Calculated properties

Calculations on monoclinic AlAgIrLa₂ (P2₁/m) with DFT-r2SCAN yield a C_abs/V of a small sphere in water (400–700 nm) of 18 μm²/μm³ and a C_abs/V of a small sphere in water (700–1350 nm) of 5.8 μm²/μm³. With DFT-r2SCAN, we obtain for DyNiZn (P-62m) a C_abs/V of a small sphere in water (400–700 nm) of 17 μm²/μm³ and a C_abs/V of a small sphere in water (700–1350 nm) of 5.3 μm²/μm³.